Computed values

tetragonal ordered Cu2Cd0.5Zn0.5SnS4 (P-42m, #111), In-on-Cd substitution, in the growth environment that most promotes this defect by r2SCAN with HSE06 band edges => formation energy at the VBM for charge state +1 -0.45 eV, formation energy at the VBM for charge state 0 0.68 eV, formation energy at the VBM for charge state -1 2.39 eV
monoclinic Na5AgO4 (C2/m, #12) by r2SCAN shifted to the HSE06 gap => refractive index at 589 nm for light polarized at 34° to a 1.70, index of refraction along b at a wavelength of 589 nm 2.16, refractive index at 53° from [001] at a wavelength of 589 nm 2.20
hexagonal Sr2LaAu6 (P6/mmm, #191) by r²SCAN => intraband plasma frequency 4.20 eV, √⟨v_F²⟩ 5.91 ×10⁵ m/s, product of electrical resistivity ρ and carrier mean free path λ 17.8 ×10⁻¹⁶ Ω m², smallest intraband plasma frequency 3.08 eV, largest principal plasma frequency 4.65 eV, product of bulk resistivity and mean free path (ρ0λ) along the optimal axis 15.0 ×10⁻¹⁶ Ω m²
orthorhombic NaMg2InF8 (Cmmm, #65) by r²SCAN => ΔE(VB1–VB2) 0.00 eV
Tl2WO4 (P-3m1) by r2SCAN+rVV10 => density ρ 8.08 g/cm3, formation energy with respect to competing phases 12 meV per atom, crystal binding energy relative to isolated atoms 5.22 eV per atom; vs experimental value: Tl2WO4 (hexagonal): density = 7.854 g/cm³
La7Y5 (C2/m) by r²SCAN => crystal binding energy relative to isolated atoms 3.99 eV per atom, density ρ 5.41 g/cm3
stillwellite-type strontium boroarsenate, electrons in the conduction band by r2SCAN with spin–orbit coupling => peak relaxation-time-normalized power factor at 300 K 3.0 ×10¹⁰ W/(m K² s), peak relaxation-time-normalized power factor at 600 K 8.1 ×10¹⁰ W/(m K² s), peak relaxation-time-normalized power factor at 900 K 14 ×10¹⁰ W/(m K² s)
monoclinic Rb5AtCl4 (C2/m, #12) by r2SCAN+rVV10 => CBM effective mass 0.40 m_e